Bi4Ti3O12 (I4/mmm); r²SCAN+SOC; undoped Seebeck coefficient (a, 900 K) -261 μV/K; undoped Seebeck coefficient (c, 900 K) -926 μV/K
Ba₂MgSbAs (Cmc2₁, orthorhombic); HSE06+SOC; undoped Seebeck coefficient (600 K) -285 μV/K; undoped Seebeck coefficient (900 K) -238 μV/K
Zr2Pt2InSb (I-42d); HSE06+SOC; undoped Seebeck coefficient (600 K) -85 μV/K; undoped Seebeck coefficient (900 K) -134 μV/K
Ba₄Hf₃S₁₀ (I4/mmm, tetragonal); r²SCAN+SOC (remark: The undoped crystal's own electrons and holes change the coefficient by 10 μV/K or more up to 10¹⁹ per cm³ at 900 K, and the second set's often at heavier doping and lower temperature too. Those values hang on the gap, and on giving electrons and holes the same relaxation time. r2SCAN usually makes a gap too narrow. HSE06 gives these bands a gap of 1.43 eV); undoped Seebeck coefficient (a, 600 K) -649 μV/K; undoped Seebeck coefficient (a, 900 K) -431 μV/K; undoped Seebeck coefficient (c, 600 K) 932 μV/K; undoped Seebeck coefficient (c, 900 K) 614 μV/K
ordered Ca₂Ge₀.₅Si₀.₅ (R-3m, rhombohedral); r²SCAN+SOC (remark: The undoped crystal's own electrons and holes change the coefficient by 10 μV/K or more up to 10¹⁹ per cm³ at 600 K and up to 10²⁰ at 900 K, and the second set's often at heavier doping and lower temperature too. Those values, of which some even have their sign reversed, hang on the gap, and on giving electrons and holes the same relaxation time. r2SCAN usually makes a gap too narrow); undoped Seebeck coefficient (a, 600 K) -491 μV/K; undoped Seebeck coefficient (a, 900 K) -347 μV/K; undoped Seebeck coefficient (c, 600 K) -518 μV/K; undoped Seebeck coefficient (c, 900 K) -359 μV/K
ZnInGeAs₃ (Cm, monoclinic); HSE06+SOC; undoped Seebeck coefficient (third, 300 K) -436 μV/K; undoped Seebeck coefficient (third, 600 K) -269 μV/K; undoped Seebeck coefficient (third, 900 K) -189 μV/K
ordered CuIn₀.₅Al₀.₅Te₂ (I-42m, tetragonal); HSE06+SOC; undoped Seebeck coefficient (a, 600 K) -404 μV/K; undoped Seebeck coefficient (a, 900 K) -285 μV/K; undoped Seebeck coefficient (c, 600 K) -203 μV/K; undoped Seebeck coefficient (c, 900 K) -96 μV/K
Ga₂SnTe (I-42d, tetragonal); r²SCAN+SOC (remark: The undoped crystal's own electrons and holes change the coefficient by 10 μV/K or more up to 10¹⁹ per cm³ at 600 K and up to 10¹⁹ at 900 K, and the second set's often at heavier doping and lower temperature too. Those values, of which some even have their sign reversed, hang on the gap, and on giving electrons and holes the same relaxation time. r2SCAN usually makes a gap too narrow. HSE06 gives these bands a gap of 0.56 eV); undoped Seebeck coefficient (300 K) -291 μV/K; undoped Seebeck coefficient (600 K) -170 μV/K; undoped Seebeck coefficient (900 K) -175 μV/K
Sr2CaAl2As4 (C2/m); r²SCAN+SOC (remark: The undoped crystal's own electrons and holes change the coefficient by 10 μV/K or more up to 10¹⁸ per cm³ at 600 K and up to 10¹⁹ at 900 K, and the second set's often at heavier doping and lower temperature too. Those values, of which some even have their sign reversed, hang on the gap, and on giving electrons and holes the same relaxation time. r2SCAN usually makes a gap too narrow. HSE06 gives these bands a gap of 0.78 eV); undoped Seebeck coefficient (300 K) -321 μV/K; undoped Seebeck coefficient (600 K) -174 μV/K; undoped Seebeck coefficient (900 K) -138 μV/K
Pd₂As (Cmc2₁, orthorhombic); HSE06+SOC; undoped Seebeck coefficient (a, 300 K) -7 μV/K; undoped Seebeck coefficient (a, 600 K) -6 μV/K; undoped Seebeck coefficient (a, 900 K) -2 μV/K; undoped Seebeck coefficient (b, 300 K) -2 μV/K; undoped Seebeck coefficient (b, 600 K) 1 μV/K; undoped Seebeck coefficient (b, 900 K) 6 μV/K
Bi₂Ge₃S₆ (C2/m, monoclinic); r²SCAN+SOC (remark: The undoped crystal's own electrons and holes change the coefficient by 10 μV/K or more up to 10¹⁸ per cm³ at 300 K, up to 10¹⁹ at 600 K and up to 10²⁰ at 900 K, and the second set's often at heavier doping and lower temperature too. Those values, of which some even have their sign reversed, hang on the gap, and on giving electrons and holes the same relaxation time. r2SCAN usually makes a gap too narrow. HSE06 gives these bands a gap of 0.38 eV); undoped Seebeck coefficient (300 K) -42 μV/K; undoped Seebeck coefficient (600 K) -58 μV/K; undoped Seebeck coefficient (900 K) -56 μV/K
Hf₂RuPdSb₂ (I-42d, tetragonal); r²SCAN+SOC (remark: The undoped crystal's own electrons and holes change the coefficient by 10 μV/K or more up to 10¹⁸ per cm³ at 900 K, and the second set's often at heavier doping and lower temperature too. Those values hang on the gap, and on giving electrons and holes the same relaxation time. HSE06 gives these bands a gap of 1.12 eV); undoped Seebeck coefficient (a, 600 K) 70 μV/K; undoped Seebeck coefficient (a, 900 K) 32 μV/K; undoped Seebeck coefficient (c, 600 K) 372 μV/K; undoped Seebeck coefficient (c, 900 K) 253 μV/K